PtCuAl, (110) film, about 8 Å thick, with Ni for the outermost Cu by PBEsol+DMFT => electronic heat capacity coefficient γ 4.965 mJ/(mol K²)
platinum nickel selenide (PtNi₃Se₆) (R3, #146) by PBEsol+DMFT => electronic heat capacity coefficient γ 11.83 mJ/(mol K²)
intermetallic Nb₂CuSn (P4/mmm, #123) by PBEsol+DMFT => electronic heat capacity coefficient γ 4.552 mJ/(mol K²)
BaFeRhP2 (I-4m2) by PBEsol+DMFT => electronic heat capacity coefficient γ 5.580 mJ/(mol K²)
intermetallic Hf₆RhPb₂ (P6̄2m, #189) by PBEsol+DMFT => electronic heat capacity coefficient γ 16.209 mJ/(mol K²)
intermetallic PdNi₂In (P4/mmm, #123), biaxially strained by +1% in the (001) plane by PBEsol+DMFT => electronic heat capacity coefficient γ 28.840 mJ/(mol K²)
intermetallic Mn₃Rh (P4̄m2, #115) by PBEsol+DMFT => electronic heat capacity coefficient γ 53.88 mJ/(mol K²)
B2 CoAl, +3.6% shear deformation between [110] and [001] by PBEsol+DMFT => electronic heat capacity coefficient γ 2.156 mJ/(mol K²)
hafnium niobium tin sulfide (HfNbSnS₆) (P312, #149), 2D sheet, 1-layer-thick film by PBEsol+DMFT => electronic heat capacity coefficient γ 5.121 mJ/(mol K²)
intermetallic Zr₅Fe₄Co(1 1 0) (P4/mmm, #123), 4.4 Å slab by PBEsol+DMFT => electronic heat capacity coefficient γ 82.90 mJ/(mol K²)
intermetallic Zr₂MoAu (P4/mmm, #123), +1.5% shear deformation between [100] and [001] by PBEsol+DMFT => electronic heat capacity coefficient γ 7.136 mJ/(mol K²)
nickel platinum silicide (Ni₃PtSi₈) (Pm3̄m, #221) by PBEsol+DMFT => electronic heat capacity coefficient γ 5.98 mJ/(mol K²)
ZrCrP (Pnma) by PBEsol+DMFT => electronic heat capacity coefficient γ 27.285 mJ/(mol K²)
strontium cobalt iridium germanide (SrCoIrGe₂) (F222, #22) by PBEsol+DMFT => electronic heat capacity coefficient γ 4.715 mJ/(mol K²)
cesium cobalt phosphide (CsCo₂P₂) (I4/mmm, #139), under uniaxial strain of +0.8% in the [001] direction by PBEsol+DMFT => electronic heat capacity coefficient γ 6.695 mJ/(mol K²)
intermetallic MgRh₂Ga (Fm3̄m, #225) by PBEsol+DMFT => electronic heat capacity coefficient γ 3.016 mJ/(mol K²)
intermetallic NiPtSn₈ (C222, #21) by PBEsol+DMFT => electronic heat capacity coefficient γ 8.42 mJ/(mol K²)
intermetallic Nb₅In (P6̄2m, #189), at the lattice parameters of Zr₅In by PBEsol+DMFT => electronic heat capacity coefficient γ 28.662 mJ/(mol K²)
cesium cobalt sulfide (CsCoS₂) (Immm, #71), under uniaxial strain of -2.4% in the [001] direction by PBEsol+DMFT => electronic heat capacity coefficient γ 21.472 mJ/(mol K²)
CsCl-type FeSi by PBEsol+DMFT => electronic heat capacity coefficient γ 1.960 mJ/(mol K²) [experiment: FeSi (cubic, P213): Sommerfeld coefficient = 5.1 mJ/(mol K²) (linear term below 0.1 K, from defect-induced carriers)]
intermetallic TiRhCoGa (F4̄3m, #216) by PBEsol+DMFT => electronic heat capacity coefficient γ 15.820 mJ/(mol K²)
intermetallic Ba₂PtNi₃ (R3̄m, #166) by PBEsol+DMFT => electronic heat capacity coefficient γ 9.558 mJ/(mol K²)
hafnium molybdenum silicide (HfMo₂Si₆) (C222, #21) by PBEsol+DMFT => electronic heat capacity coefficient γ 4.608 mJ/(mol K²)
TaMo2 (P4/nmm) by PBEsol+DMFT => electronic heat capacity coefficient γ 2.940 mJ/(mol K²)